r2SCAN gives monoclinic Sc4SbAs2Se [P2/m, No. 10] an antimony electric field gradient (Vzz) of 1.01 ×10²¹ V/m², an electric field gradient asymmetry η at the antimony nucleus of 0.50, a magnitude of CQ(Sb) of 13.3 MHz, a position of the highest-frequency peak in the antimony NQR spectrum of 3.81 MHz, a selenium electric field gradient (Vzz) of -1.67 ×10²¹ V/m² and an electric field gradient asymmetry η at the selenium nucleus of 0.75.

r²SCAN+rVV10 predicts that triclinic C6H6CeNO8S [P-1, No. 2] has a nitrogen electric field gradient (Vzz) of 4.15 ×10²¹ V/m², an electric field gradient asymmetry η at the nitrogen nucleus of 0.07, a magnitude of CQ(N) of 2.05 MHz, a position of the highest-frequency peak in the nitrogen NQR spectrum of 1.57 MHz, a sulfur electric field gradient (Vzz) of -1.93 ×10²¹ V/m² and an electric field gradient asymmetry η at the sulfur nucleus of 0.82.

r²SCAN+rVV10 gives triclinic PdTeBrCl [P-1, No. 2] a chlorine electric field gradient (Vzz) of 21.8 ×10²¹ V/m², an electric field gradient asymmetry η at the chlorine nucleus of 0.17, a magnitude of CQ(Cl) of 43.1 MHz and a position of the highest-frequency peak in the chlorine NQR spectrum of 21.7 MHz.

r2SCAN predicts that cubic K2NaCoH6 [Fm-3m, No. 225] has a potassium electric field gradient (Vzz) of 0.00 ×10²¹ V/m², a sodium electric field gradient (Vzz) of 0.00 ×10²¹ V/m², a cobalt electric field gradient (Vzz) of 0.00 ×10²¹ V/m², a hydrogen electric field gradient (Vzz) of 1.07 ×10²¹ V/m², an electric field gradient asymmetry η at the hydrogen nucleus of 0.00 and a magnitude of CQ(H) of 0.074 MHz.

r2SCAN predicts that orthorhombic ScHf2Co [Cmcm, No. 63] has a scandium electric field gradient (Vzz) of -1.95 ×10²¹ V/m², an electric field gradient asymmetry η at the scandium nucleus of 0.56, a magnitude of CQ(Sc) of 10.4 MHz, a position of the highest-frequency peak in the scandium NQR spectrum of 2.15 MHz, a hafnium electric field gradient (Vzz) of 11.6 ×10²¹ V/m² and an electric field gradient asymmetry η at the hafnium nucleus of 0.57.

r2SCAN predicts that tetragonal Sr2MgPd4As3 [P-4m2, No. 115] has a strontium electric field gradient (Vzz) of 2.03 ×10²¹ V/m², an electric field gradient asymmetry η at the strontium nucleus of 0.40, a magnitude of CQ(Sr) of 15.0 MHz, a position of the highest-frequency peak in the strontium NQR spectrum of 2.47 MHz, a magnesium electric field gradient (Vzz) of 0.44 ×10²¹ V/m² and an electric field gradient asymmetry η at the magnesium nucleus of 0.00.

r2SCAN predicts that tetragonal NbRhGa2 [P4/mmm, No. 123] has a gallium electric field gradient (Vzz) of -3.73 ×10²¹ V/m², an electric field gradient asymmetry η at the gallium nucleus of 0.00, a magnitude of CQ(Ga) of 15.4 MHz and a position of the highest-frequency peak in the gallium NQR spectrum of 7.71 MHz.

r²SCAN+U+rVV10 predicts that monoclinic Na2MnI2Cl2 [C2/m, No. 12] has a chlorine electric field gradient (Vzz) of 6.90 ×10²¹ V/m², an electric field gradient asymmetry η at the chlorine nucleus of 0.07, a magnitude of CQ(Cl) of 13.6 MHz and a position of the highest-frequency peak in the chlorine NQR spectrum of 6.82 MHz.

r2SCAN gives orthorhombic RaGeO3 [P2_12_12_1, No. 19] a radium electric field gradient (Vzz) of 20.8 ×10²¹ V/m², an electric field gradient asymmetry η at the radium nucleus of 0.92, a germanium electric field gradient (Vzz) of -11.6 ×10²¹ V/m², an electric field gradient asymmetry η at the germanium nucleus of 0.81, a magnitude of CQ(Ge) of 54.8 MHz and a position of the highest-frequency peak in the germanium NQR spectrum of 8.62 MHz.

r2SCAN predicts that tetragonal TiTa3Mo4 [P4/mmm, No. 123] has a titanium electric field gradient (Vzz) of 0.19 ×10²¹ V/m², an electric field gradient asymmetry η at the titanium nucleus of 0.00, a magnitude of CQ(Ti) of 1.11 MHz, a position of the highest-frequency peak in the titanium NQR spectrum of 0.237 MHz, a molybdenum electric field gradient (Vzz) of -1.25 ×10²¹ V/m² and an electric field gradient asymmetry η at the molybdenum nucleus of 0.85.

r2SCAN gives tetragonal LaRuGe3 [I4mm, No. 107] a lanthanum electric field gradient (Vzz) of 0.93 ×10²¹ V/m², an electric field gradient asymmetry η at the lanthanum nucleus of 0.00, a magnitude of CQ(La) of 4.65 MHz, a position of the highest-frequency peak in the lanthanum NQR spectrum of 0.995 MHz, a ruthenium electric field gradient (Vzz) of -1.46 ×10²¹ V/m² and an electric field gradient asymmetry η at the ruthenium nucleus of 0.00.

r²SCAN+rVV10 gives TeSe [I4/m] a tellurium electric field gradient (Vzz) of -55.8 ×10²¹ V/m², an electric field gradient asymmetry η at the tellurium nucleus of 0.68, a selenium electric field gradient (Vzz) of -25.0 ×10²¹ V/m² and an electric field gradient asymmetry η at the selenium nucleus of 0.21.

r2SCAN predicts that orthorhombic Sc5Pd2 [Ibam, No. 72] has a palladium electric field gradient (Vzz) of 10.3 ×10²¹ V/m², an electric field gradient asymmetry η at the palladium nucleus of 0.26, a magnitude of CQ(Pd) of 165 MHz and a position of the highest-frequency peak in the palladium NQR spectrum of 48.8 MHz.

r²SCAN+rVV10 gives LaHBrF [R-3m] a fluorine electric field gradient (Vzz) of 0.62 ×10²¹ V/m² and an electric field gradient asymmetry η at the fluorine nucleus of 0.00.

r2SCAN predicts that marcasite cobalt disulfide has a cobalt electric field gradient (Vzz) of 2.08 ×10²¹ V/m², an electric field gradient asymmetry η at the cobalt nucleus of 0.69, a magnitude of CQ(Co) of 21.1 MHz, a position of the highest-frequency peak in the cobalt NQR spectrum of 4.29 MHz, a sulfur electric field gradient (Vzz) of 17.4 ×10²¹ V/m² and an electric field gradient asymmetry η at the sulfur nucleus of 0.19.

r2SCAN predicts that Ba2AuZn3Sn4 [P-4m2] has a barium electric field gradient (Vzz) of -2.15 ×10²¹ V/m², an electric field gradient asymmetry η at the barium nucleus of 0.75, a magnitude of CQ(Ba) of 12.3 MHz and a position of the highest-frequency peak in the barium NQR spectrum of 6.68 MHz.

r²SCAN+rVV10 gives LaAg2SnSe4 [P2/m] a lanthanum electric field gradient (Vzz) of 4.52 ×10²¹ V/m², an electric field gradient asymmetry η at the lanthanum nucleus of 0.23, a magnitude of CQ(La) of 22.5 MHz, a position of the highest-frequency peak in the lanthanum NQR spectrum of 4.80 MHz, a tin electric field gradient (Vzz) of -2.21 ×10²¹ V/m² and an electric field gradient asymmetry η at the tin nucleus of 0.77.

r2SCAN predicts that monoclinic FeRhF [P2/m, No. 10] has an iron electric field gradient (Vzz) of -4.84 ×10²¹ V/m², an electric field gradient asymmetry η at the iron nucleus of 0.03, a rhodium electric field gradient (Vzz) of 7.10 ×10²¹ V/m² and an electric field gradient asymmetry η at the rhodium nucleus of 0.03.

r2SCAN gives monoclinic SrNiIn [C2/m, No. 12] a strontium electric field gradient (Vzz) of -4.30 ×10²¹ V/m², an electric field gradient asymmetry η at the strontium nucleus of 0.05, a magnitude of CQ(Sr) of 31.7 MHz, a position of the highest-frequency peak in the strontium NQR spectrum of 5.28 MHz, a nickel electric field gradient (Vzz) of 2.50 ×10²¹ V/m² and an electric field gradient asymmetry η at the nickel nucleus of 0.15.

r2SCAN gives tetragonal Rh4PdGa3 [P4/mmm, No. 123] a rhodium electric field gradient (Vzz) of -2.43 ×10²¹ V/m², an electric field gradient asymmetry η at the rhodium nucleus of 0.04, a palladium electric field gradient (Vzz) of -3.60 ×10²¹ V/m², an electric field gradient asymmetry η at the palladium nucleus of 0.00, a magnitude of CQ(Pd) of 57.5 MHz and a position of the highest-frequency peak in the palladium NQR spectrum of 17.2 MHz.

r2SCAN gives cubic LuGaF6 [Fm-3m, No. 225] a lutetium electric field gradient (Vzz) of 0.00 ×10²¹ V/m², a gallium electric field gradient (Vzz) of 0.00 ×10²¹ V/m², a fluorine electric field gradient (Vzz) of 10.8 ×10²¹ V/m² and an electric field gradient asymmetry η at the fluorine nucleus of 0.00.

r2SCAN predicts that hexagonal Ti2WB6 [P6/mmm, No. 191] has a titanium electric field gradient (Vzz) of 1.24 ×10²¹ V/m², an electric field gradient asymmetry η at the titanium nucleus of 0.00, a magnitude of CQ(Ti) of 7.38 MHz, a position of the highest-frequency peak in the titanium NQR spectrum of 1.58 MHz, a tungsten electric field gradient (Vzz) of 14.6 ×10²¹ V/m² and an electric field gradient asymmetry η at the tungsten nucleus of 0.00.

r2SCAN gives rhombohedral Li2ReO3 [R-3c, No. 167] a lithium electric field gradient (Vzz) of 0.059 ×10²¹ V/m², an electric field gradient asymmetry η at the lithium nucleus of 0.00, a magnitude of CQ(Li) of 0.057 MHz, a position of the highest-frequency peak in the lithium NQR spectrum of 0.029 MHz, a rhenium electric field gradient (Vzz) of -7.53 ×10²¹ V/m² and an electric field gradient asymmetry η at the rhenium nucleus of 0.00.

r²SCAN+rVV10 predicts that Ba3Pd2Bi4 [C2/m] has a palladium electric field gradient (Vzz) of 6.72 ×10²¹ V/m², an electric field gradient asymmetry η at the palladium nucleus of 0.10, a magnitude of CQ(Pd) of 107 MHz and a position of the highest-frequency peak in the palladium NQR spectrum of 32.1 MHz.

r2SCAN gives orthorhombic Rh4CuAl3 [Pmmm, No. 47] a copper electric field gradient (Vzz) of 1.05 ×10²¹ V/m², an electric field gradient asymmetry η at the copper nucleus of 0.20, a magnitude of CQ(Cu) of 5.60 MHz and a position of the highest-frequency peak in the copper NQR spectrum of 2.82 MHz.

r²SCAN+rVV10 predicts that monoclinic BaAg2SiTe2S2 [C2, No. 5] has a silicon electric field gradient (Vzz) of 1.44 ×10²¹ V/m², an electric field gradient asymmetry η at the silicon nucleus of 0.58, a tellurium electric field gradient (Vzz) of 36.4 ×10²¹ V/m², an electric field gradient asymmetry η at the tellurium nucleus of 0.81, a sulfur electric field gradient (Vzz) of 9.62 ×10²¹ V/m² and an electric field gradient asymmetry η at the sulfur nucleus of 0.84.

r2SCAN gives trigonal FeCo2 [P-3m1, No. 164] an iron electric field gradient (Vzz) of 0.11 ×10²¹ V/m² and an electric field gradient asymmetry η at the iron nucleus of 0.00.

r2SCAN predicts that tetragonal Y2SbO2 [I4/mmm, No. 139] has an oxygen electric field gradient (Vzz) of 1.24 ×10²¹ V/m², an electric field gradient asymmetry η at the oxygen nucleus of 0.00, a magnitude of CQ(O) of 0.770 MHz and a position of the highest-frequency peak in the oxygen NQR spectrum of 0.231 MHz.

r2SCAN gives orthorhombic La3SbN2 [Pmmn, No. 59] an antimony electric field gradient (Vzz) of -4.75 ×10²¹ V/m², an electric field gradient asymmetry η at the antimony nucleus of 0.45, a magnitude of CQ(Sb) of 62.3 MHz, a position of the highest-frequency peak in the antimony NQR spectrum of 18.0 MHz, a nitrogen electric field gradient (Vzz) of -0.91 ×10²¹ V/m² and an electric field gradient asymmetry η at the nitrogen nucleus of 0.71.

r2SCAN gives trigonal Sr3Al2TiO8 [P-3m1, No. 164] an aluminum electric field gradient (Vzz) of -3.88 ×10²¹ V/m², an electric field gradient asymmetry η at the aluminum nucleus of 0.00, a magnitude of CQ(Al) of 13.7 MHz, a position of the highest-frequency peak in the aluminum NQR spectrum of 4.12 MHz, a titanium electric field gradient (Vzz) of -1.21 ×10²¹ V/m² and an electric field gradient asymmetry η at the titanium nucleus of 0.00.

r2SCAN gives triclinic InGa3Sn [P-1, No. 2] an indium electric field gradient (Vzz) of -6.54 ×10²¹ V/m², an electric field gradient asymmetry η at the indium nucleus of 0.40, a magnitude of CQ(In) of 122 MHz, a position of the highest-frequency peak in the indium NQR spectrum of 20.1 MHz, a tin electric field gradient (Vzz) of -8.24 ×10²¹ V/m² and an electric field gradient asymmetry η at the tin nucleus of 0.33.

r2SCAN predicts that AlAsTe [Pca21] has an aluminum electric field gradient (Vzz) of 0.82 ×10²¹ V/m², an electric field gradient asymmetry η at the aluminum nucleus of 0.44, a magnitude of CQ(Al) of 2.89 MHz, a position of the highest-frequency peak in the aluminum NQR spectrum of 0.838 MHz, an arsenic electric field gradient (Vzz) of 29.1 ×10²¹ V/m² and an electric field gradient asymmetry η at the arsenic nucleus of 0.02.